Compound, Symmetry, Theory, Compression modulus [GPa]
Fe5Pt6Ge, Immm, r2SCAN, 211
Sr2B2O5, "P-1, triclinic", r2SCAN, 72
HfTi4Al, Cmmm, r2SCAN, 101
MgRuGe, "P4/nmm, tetragonal", r2SCAN, 105